Simulation summary

K$_{2}$TiO$_{3}$ in Cmcm was studied in HSE06, where its volume of the unit cell equals 383.5 Å³ and its number of formula units Z equals 4.
Within PBEsol, gamma-HMnO$_{2}$ is found to have a volume of the unit cell (Z = 4) of 129.9 Å³.